DFT results

GaBaAs (Cm) was studied in r2SCAN+rVV10 shifted to the HSE06 gap, where its calculated onset–gap separation (E_onset − E_gap) equals 0.59 eV, its lowest photon energy with direct absorption coefficient α_dir ≥ 10 μm⁻¹ equals 1.44 eV and its ideal solar conversion efficiency of a 0.5 micron thick PV cell without phonon-assisted absorption equals 11.0 %. weberite-type TaDy₃O₇ (C222₁) was studied in r²SCAN, where its √⟨u²⟩ per Cartesian component for Dy at 0 K equals 0.031 angstrom, its √⟨u²⟩ per Cartesian component for Ta at 0 K equals 0.027 angstrom and its √⟨u²⟩ per Cartesian component for O at 0 K equals 0.057 angstrom. Within r2SCAN + SOC, Li2SnSe3 (Cc) is found to have a Seebeck coefficient S of the undoped material at 900 K of -459 μV/K. CaTiTa3V2Co2Ru4Sb7 (R3m) (temperature: 300, grain: 100) was studied in HSE06, where its largest eigenvalue of the κ_l tensor at 300 K (HSE06 + BTE) equals 9.50 W/m-K, its average lattice thermal conductivity without isotope scattering at 300 K from the Boltzmann transport equation using HSE06 equals 7.34 W/m-K, its four-phonon scattering fraction for heat-carrying phonons at 300 K (BTE, HSE06) equals 3.4 %, its Λ at κ_cum/κ_L = 0.5 (HSE06 phonon BTE, 300 K) equals 49.8 nm, its HSE06 lattice thermal conductivity in the a direction at 300 K from the phonon BTE equals 9.50 W/m-K and its lattice thermal conductivity along the b axis at 300 K from the Boltzmann transport equation with HSE06 equals 9.50 W/m-K. Within r2SCAN with HSE06 band edges, a Li substitutional on Mg (Li_Mg) in BaMg(CO₃)₂ (barium magnesium carbonate) (R3̄) (remark: further charges may be stable) is found to have a zero-phonon line for electron capture in charge state 0 of 4.82 eV, a Franck–Condon relaxation energy on electron trapping by the 0 charge state of 1.30 eV, an average vibrational quantum for electron capture by a centre of charge 0 of 84 meV, a classical barrier for electron capture by multiphonon emission at a center of charge 0 of 2.37 eV, a vertical emission energy for radiative electron capture by the 0 state of 3.52 eV and a PL band width W(300 K) for electron capture by the 0 state of 0.81 eV. ZnCoTi (Cmcm) was studied in r²SCAN, where its Ti 3d electron count per atom (filled states) equals 3.0, its titanium 3d band centre (filled states only, Fermi level at zero) equals -1.77 eV, its Co 3d electron count per atom (filled states) equals 8.0, its cobalt 3d band centre (filled states only, Fermi level at zero) equals -1.82 eV, its Zn 3d electron count per atom (filled states) equals 9.9 and its zinc 3d band centre (filled states only, Fermi level at zero) equals -7.46 eV. 2H-LaBr2 (P63/mmc) was studied in r2SCAN+rVV10, where its bulk modulus B equals 21 GPa. AlTlZnSe₃Te (P1) (-0.5% isotropic strain within the (001) plane) was studied in HSE06 (remark: without LO-TO splitting), where its ω_max(Γ) equals 356 cm⁻¹. Within PBE0, the C-N pair (C_Si–N_O) in α-quartz silica (remark: the host may rearrange around C_Si–N_O(+1)) is found to have a complex binding energy (positive means attraction) for C_Si⁰ + N_O¹⁺ -> (C_Si–N_O)¹⁺ of 1.68 eV. Within r²SCAN, La8Zn (I4/mmm) is found to have a reflectivity (450 nm) of 75 %, a reflectivity (550 nm) of 76 %, a reflectivity (633 nm) of 75 % and a reflectivity (650 nm) of 75 %. Within HSE06, the Hf-vacancy pair (Hf_In–V_In) in bixbyite indium oxide (remark: shallow levels aren't counted) is found to have a minimum stable charge of -2 e. Within G0W0+BSE, HfBi₂SrO₆ (R3) (at p = 4 GPa) is found to have a refractive index n at 589 nm with electron-hole interaction of 2.513. Within r²SCAN, LaTeO₄F (C2/m) is found to have an average Bader volume per La atom of 18.0 Å^3, an average Bader volume per Te atom of 13.1 Å^3, an average Bader volume per O atom of 18.4 Å^3 and an average Bader volume per F atom of 17.2 Å^3. Mo₂WSiN₂ (P4mm) was studied in LAK, where its electronic DOS in a window of about ±0.2 eV centered on the Fermi energy equals 0.382 states/eV per atom. An Al antisite on the In site (Al_In) in AlInSb₂ (I4̄2d) (optimal growth conditions for forming the defect) was studied in r2SCAN+rVV10 with HSE06 band edges, where its defect formation energy ΔH_D,q (q = 0, E_F = E_V) equals 0.06 eV. Within r²SCAN, Fe₃MnSc₂ (P6₃/mmc) is found to have a ħω_p (intraband, unscreened) of 1.82 eV, a smallest principal value of unscreened ħω_p of 1.49 eV, a lowest plasmon excitation energy of 14.94 eV, a plasmonic quality factor −ε_1/ε_2 at 633 nm of 0.03, a solar energy absorption of an opaque layer of 41 % and a fraction of daylight transmitted by a 10-nm-thick film of 21 %.